- CeCuBr6 [C2/m]: r²SCAN+rVV10 shifted to the HSE06 gap refractive index n at 12° from [100] (λ = 589 nm) 2.27, 589 nm refractive index along an indicatrix axis inclined at 25° to b 2.84, refractive index n for 589 nm light polarised at 29° to the c axis 3.07
- Ag2CO2Br2 [C2/m]: r²SCAN+rVV10 shifted to the HSE06 gap b-axis refractive index at 589 nm 1.87, refractive index n for 589 nm light polarised at 32° to the c axis 1.90, refractive index n at 23° from [100] (λ = 589 nm) 2.02